DFT results

Calculations on AlLi4SbO6 (C2, no. 5) with r2SCAN yield an electrons per atom (filled shells, O 2p) of 5.2 and a band centre from the valence band top (filled shells, O 2p) of -1.91 eV.

Calculations on TaNb4C5 (I4/m, no. 87) with HSEsol+SOC yield a density of states within about 0.2 eV of the Fermi level of 0.287 states/eV per atom.